- TaMo2MnRu2 (I4/mmm): r2SCAN meta-GGA volume of the unit cell (24 atoms) 349.4 Å³
- Cs2TlTaSe4 (I-42m): r²SCAN+D3(BJ)-ATM volume of the unit cell (16 atoms) 588.9 Å³